Calculations on MnAg2F6 in P-3, no. 147 with PBEsol+DMFT at 600 K yield a magnetic-ion character at the poorer band edge in DMFT, set to 0 if gapless or if a wide band determines the gap of 0.00 %.
With PBEsol+DMFT at 600 K with U = 5.2 eV, we obtain for Mg2V3S5 in C2/c (u: 5.2, double counting: following, bands: pbesol, kelvin: 600) a magnetic-ion character at the poorer band edge in DMFT, set to 0 if gapless or if a wide band determines the gap of 84 %.
With r²SCAN+DMFT at 600 K with J = 0.1 eV and a fixed double counting, we obtain for CoNiS4 in P21/c, no. 14 (j: 0.1, double counting: fixed, bands: r2scan, kelvin: 600) a magnetic-ion character at the poorer band edge in DMFT, set to 0 if gapless or if a wide band determines the gap of 0.00 %.
With PBEsol+DMFT at 600 K with J = 0.48 eV and a fixed double counting, we obtain for Co6CrTi3Si2 in P3m1, no. 156 (j: 0.48, double counting: fixed, bands: pbesol, kelvin: 600) a magnetic-ion character at the poorer band edge in DMFT, set to 0 if gapless or if a wide band determines the gap of 0.00 %.
Calculations on Mn5O8 in C2/m with PBEsol+DMFT at 600 K yield a magnetic-ion character at the poorer band edge in DMFT, set to 0 if gapless or if a wide band determines the gap of 55 %.
With PBEsol+DMFT at 600 K with a fixed double counting, we obtain for CrV3Zr4As4 in Pm, no. 6 (double counting: fixed, bands: pbesol, kelvin: 600) a magnetic-ion character at the poorer band edge in DMFT, set to 0 if gapless or if a wide band determines the gap of 0.00 %.
With r²SCAN+DMFT at 600 K with a fixed double counting, we obtain for Co2MnGe in Pmn21 (double counting: fixed, bands: r2scan, kelvin: 600) a magnetic-ion character at the poorer band edge in DMFT, set to 0 if gapless or if a wide band determines the gap of 0.00 % and a DMFT average long-lived local moment per Mn atom of 2.86 Bohr magnetons.
Calculations on Nb3Cr3C in Fd-3m with PBEsol+DMFT at 600 K with a fixed double counting yield a magnetic-ion character at the poorer band edge in DMFT, set to 0 if gapless or if a wide band determines the gap of 0.00 %.